## rhombohedral Zr2Nb3C2N3 (space group R3m, #160)
r²SCAN results
unit cell volume (hexagonal axes, Z = 3): 345.9 Å³

## tetragonal MgHfO3 (space group P4mm, #99)
DFT-LDA results
unit cell volume (5 atoms): 65.53 Å³

## trigonal CrMoN2 (space group P-3m1, #164)
r²SCAN results
remark: doubtful
unit cell volume (4 atoms): 36.08 Å³

## monoclinic Na2YLaO4 (space group P2/m, #10)
GGA-PBEsol results
unit cell volume (8 atoms): 118.2 Å³